Calculated properties

Within r2SCAN, Li₂Mn₃B₂O₇ (Cc, monoclinic) is found to have a cell volume V (56 atoms) of 533.7 Å³.
Mg₃O₂S (Cmcm, orthorhombic) was studied in r2SCAN+rVV10, where its volume of the conventional unit cell (Z = 12) equals 923.8 Å³.
Within r2SCAN, Ti₃RhMnCo intermetallic (I4/mmm, tetragonal) is found to have a unit cell volume of 327.2 Å³, a number of formula units Z of 4 and a volume per atom of 13.63 Å³.
Within revPBE, B1 strontium monoselenide is found to have a unit-cell volume of 257.4 Å³ and a number of atoms in the cell of 8.